| crystal | symmetry | system | theory | surface energy γ [J m⁻²] |
|---|---|---|---|---|
| BiPdS | P213, no. 198 | (201)-oriented surface | r2SCAN | 0.70 |